[r2SCAN with HSE06 band edges] Sr2PO3N in Pnma, #62, V_Sr defect, 4c site at fractional coordinates (0.16, 0.25, 0.58), growth optimized for forming this defect: ΔEf(q = +2) with the Fermi energy at the VBM = 2.80 eV, ΔEf(q = +1) with the Fermi energy at the VBM = 3.55 eV, ΔEf(q = -1) with the Fermi energy at the VBM = 5.38 eV, ΔEf(q = -2) with the Fermi energy at the VBM = 6.96 eV
[r2SCAN+rVV10 with HSE06 band edges] 2H-tungsten diselenide in P63/mmc, #194, Cl_Se defect, optimal growth conditions for forming the defect: ΔEf(q = +1) with the Fermi energy at the VBM = 0.50 eV, ΔEf(q = 0) with the Fermi energy at the VBM = 1.71 eV
[r2SCAN with HSE06 band edges] Rb4ThMo4O16 in C2/c, #15, Ho_Th defect, optimal growth conditions for forming the defect: ΔEf(q = 0) with the Fermi energy at the VBM = 1.80 eV, ΔEf(q = -1) with the Fermi energy at the VBM = 3.25 eV
[r2SCAN with HSE06 band edges] Na2Cu4S3 in C2/m, #12, Zn_Cu defect, Wyckoff 4i, x = 0.09, y = 0, z = 0.01, growth conditions giving the defect its lowest formation energy (remark: further charges may be stable): ΔEf(q = +1) with the Fermi energy at the VBM = 0.77 eV, ΔEf(q = -1) with the Fermi energy at the VBM = 2.01 eV